formula; space group; functional; volume of the conventional unit cell (12 atoms) [Å³]
GeSSe; P1; PET-OMat-S (machine-learned potential); 333.9